Calculated properties

Co2In3 (P-3m1, #164) / PBEsol+DMFT / linear specific heat coefficient γ: 24.100 mJ/(mol K²)
CoPtTiZn (F-43m, #216), at the lattice parameters of TiCoNiZn / PBEsol+DMFT / linear specific heat coefficient γ: 15.288 mJ/(mol K²)